Computed values

* AgBiSe₃ (Cmcm): r2SCAN+rVV10 hull distance 104 meV per atom, energy of cohesion 2.93 eV per atom, DOS at the Fermi level 0.07 per eV per atom, Sommerfeld parameter γ from the bare DOS at EF 0.80 mJ/(mol K²), D_calc 7.25 g/cm³, formation energy per atom including spin-orbit coupling -0.126 eV per atom
* Ti₃Cu₄Ge₂ (P6̄2m): r2SCAN hull distance 34 meV per atom, energy of cohesion 4.53 eV per atom, DOS at the Fermi level 0.47 per eV per atom, Sommerfeld parameter γ from the bare DOS at EF 10.08 mJ/(mol K²), D_calc 7.16 g/cm³